ordered Ba0.2Ca0.8Te [C2/m], holes by HSE06 with spin–orbit coupling → thermopower at 300 K for a doping level of 1e+18 cm⁻³ 450 μV/K, thermopower at 300 K for a doping level of 1e+19 cm⁻³ 257 μV/K, thermopower at 300 K for a doping level of 1e+20 cm⁻³ 94 μV/K, thermopower at 300 K for a doping level of 1e+21 cm⁻³ 22 μV/K
TlMgFeCl5 [C2/c] by r2SCAN+U+rVV10 → paramagnetic Curie temperature θ_p -3.0 K
HgW2S4 [P-3m1] by HSE06 with spin-orbit coupling → minimum direct gap minus fundamental gap from HSE06 with spin-orbit coupling 0.00 eV, E_g(HSE06) − E_g(HSE06+SOC) 0.00 eV
Ba3Sn2O7 (barium tin oxide) [Cmmm] by HSE06 hybrid DFT → high-frequency dielectric constant ε_∞ 3.95, index of refraction 1.99, Δn 0.047, electronic zero-frequency reflectivity R(0) 0.109, electronic polarizability α_e 21.8 Å³ per formula unit
Pt5CuP (platinum copper phosphide) [P4/mmm] by PET-MAD-S 1.6 (machine-learned potential) → arithmetic mean of the Voigt and Reuss shear moduli 75.20 GPa, Young's modulus (Voigt–Reuss–Hill average) 201.4 GPa, stiffness matrix element C11 292.6 GPa, stiffness matrix element C12 186.3 GPa, stiffness matrix element C13 151.6 GPa, stiffness matrix element C33 316.1 GPa
intermetallic NiAlSn [F-43m] by r2SCAN meta-GGA → ω_p 7.22 eV, root-mean-square Fermi velocity 10.2 ×10⁵ m/s, ρ_0 × λ 9.86 ×10⁻¹⁶ Ω m²
LiRuO3 [R-3] by HSE06 hybrid DFT → theoretical energy band gap 2.47 eV
SrRuSi3 (strontium ruthenium silicide) [I4mm], neutral missing ruthenium atom, 25-atom host supercell, chemical potentials taken from the elemental phases by r2SCAN+SOC (remark: doubtful: it includes the strain energy of another functional's geometry) → formation energy E_f 1.96 eV
CsZnAlAs2 (cesium zinc aluminum arsenide) [Cmme] by HSE06 hybrid DFT → theoretical smallest direct gap 1.59 eV, theoretical band gap in the presence of spin-orbit coupling 1.48 eV
Rb3YF6 (rubidium yttrium fluoride) [I4/mmm] by r2SCAN shifted to the HSE06 gap → energy at which direct absorption first reaches 1 per micrometre 7.52 eV, theoretical absorption edge offset above E_g 0.52 eV, energy at which direct absorption first reaches 10 per micrometre 8.96 eV, absorption coefficient at 589 nm from direct transitions 0.00 per μm, maximum theoretical PV efficiency for a 0.5-micrometer-thick absorber (direct absorption only) 0.0 %
SrRhZnIn [R3m] by r2SCAN meta-GGA → magnitude of e²qQ/h at the In site 3.96 MHz, highest-frequency In NQR line 0.660 MHz
Sc2Cd2C [R-3m] by r2SCAN meta-GGA → avg. Bader charge (Sc) 1.59 e, avg. Bader charge (Cd) -0.45 e, avg. Bader charge (C) -2.26 e
BaCo2N2Pd2Sr3 [Fmmm], ε_biax = +1% in the (010) plane, all other strains zero by PET-MAD-S 1.6 (machine-learned potential) → lowest optical-branch frequency at the BZ center (negative for an imaginary mode) -44.31 cm⁻¹
SrRuIrSi2 (strontium ruthenium iridium silicide) [I-4m2] by r2SCAN meta-GGA → N(E_F) 0.40 per eV per atom
Cl5Cs2ISn [I4mm] by r2SCAN meta-GGA (remark: without LO-TO splitting) → highest-frequency Γ mode without LO–TO splitting 295 cm⁻¹
C16H13ClO2S [P-1], nitrogen-for-oxygen substitution, crystallographic site 2i, (x, y, z) = (0.16, 0.33, 0.49) by r2SCAN+rVV10 with HSE06 band edges (remark: further charges may be stable) → acceptor ionization energy (0/-) 1.50 eV, E_CBM - E(0/-) 1.98 eV
In5AlP2As4 [P4mm], -2% uniaxial strain along [110] by DFT (PBEsol) → V/N 21.0 Å³ per atom
C10H20Br2GeS4 [P2/c] by r2SCAN+rVV10 → distance to the convex hull 71 meV per atom, crystal binding energy relative to isolated atoms 4.03 eV per atom, theoretical density 2.00 g/cm3
C21H14N2O [P2_1] by r2SCAN+rVV10 → C 2p electron count per atom (filled states) 2.7, centroid of the occupied C 2p PDOS (E_VBM = 0) -5.22 eV, H 1s electron count per atom (filled states) 0.7, centroid of the occupied H 1s PDOS (E_VBM = 0) -6.42 eV, O 2p electron count per atom (filled states) 4.7, centroid of the occupied O 2p PDOS (E_VBM = 0) -4.19 eV
CrSbF10 [P21/c] by r2SCAN+U+rVV10 → theoretical smallest direct gap 1.16 eV, theoretical band gap in the presence of spin-orbit coupling 1.15 eV
RbHfSe2F [P21/m] by r2SCAN+rVV10 → Hf–F nearest-neighbor distance 1.97 Å, Hf–Se nearest-neighbor distance 2.62 Å, Rb–F nearest-neighbor distance 2.70 Å
BaAsF [Cmcm] by r2SCAN+rVV10 → rms displacement of F along the a axis at 298 K 0.107 Å, √⟨u_b²⟩ of F at 298 K 0.126 Å, rms vibrational amplitude of fluorine in the c direction at 298 K 0.111 Å
zinc telluride [P-3m1] by r2SCAN+rVV10 → avg. Bader charge (Zn) 0.58 e, avg. Bader charge (Te) -0.58 e
C2H3AgN4 [C2/c], CB electrons by HSE06 with spin–orbit coupling → max. power factor/τ (T = 300 K) 5.1 ×10¹⁰ W/(m K² s), max. power factor/τ (T = 600 K) 11 ×10¹⁰ W/(m K² s), max. power factor/τ (T = 900 K) 14 ×10¹⁰ W/(m K² s)